ZrTi2VSi4 (Pmm2) was studied in PET-OMAD-S (machine-learned potential), where its unit cell volume (Z = 1) equals 119.8 Å³. Within DFT-r2SCAN, orthorhombic Co1 Mn6 Ru5 (Immm, No. 71) is found to have a unit cell volume of 315.8 Å³ and a number of formula units Z of 2. tetragonal As1 Ca4 Cl1 S2 (I4/mmm, No. 139) was studied in DFT-PBEsol, where its unit cell volume (16 atoms) equals 378.4 Å³. Within DFT-PBEsol, MgSn2O3 (Cmc21) is found to have a unit cell volume (Z = 4) of 406.8 Å³. rhombohedral Br3 Cs1 I3 K1 S1 (R3m, No. 160) was studied in DFT-PBEsol, where its unit cell volume (hexagonal axes) equals 950.4 Å³ and its number of atoms in the cell equals 27. trigonal Be12 O21 Sb4 (P31m, No. 157) was studied in DFT-r2SCAN, where its unit cell volume equals 682.3 Å³ and its number of atoms in the cell equals 74. Within DFT-r2SCAN, orthorhombic O4 Sb1 Sc1 (Cmmm, No. 65) is found to have a unit cell volume of 142.3 Å³, a number of atoms in the cell of 12 and a volume per atom of 11.86 Å³. trigonal Ge2 Pb1 Si1 (P3m1, No. 156) was studied in MACE-MPA-0 (machine-learned potential), where its unit cell volume (Z = 2) equals 213.1 Å³ and its volume per atom equals 26.63 Å³. Within r²SCAN+D3(BJ), C2H4N2O2 (P21/c) is found to have a unit cell volume of 173.5 Å³ and a number of formula units Z of 2. monoclinic Bi1 Se2 Sn4 Te1 (P2/m, No. 10) was studied in r²SCAN+rVV10, where its unit cell volume equals 230.0 Å³ and its number of formula units Z equals 1. triclinic C14H13BrO3 (P-1, No. 2) was studied in r²SCAN+rVV10, where its unit cell volume (Z = 2) equals 610.1 Å³. orthorhombic As6 Re3 Sn1 (Cmce, No. 64) was studied in r²SCANh, where its unit cell volume equals 1378 Å³ and its number of formula units Z equals 8.